DFT results

Compound & Space group & Functional & Result \\
\hline
Nb₂C & P4₂/mnm & SCAN & unit cell volume (Z = 2) 86.46 Å³ \\
YInO₃ & P6₃/mmc & MACE-MPA-0 (machine-learned potential) & volume of the conventional unit cell 146.3 Å³; number of formula units Z 2 \\
BaSnS₂ & P2₁/c & PET-OMat-S (machine-learned potential) & unit cell volume 495.9 Å³; number of formula units Z 4; volume per atom 30.99 Å³ \\
Au3Pd3Sn2 & Pm & DFT (PBEsol) & volume of the unit cell (Z = 1) 137.9 Å³; volume per atom 17.24 Å³ \\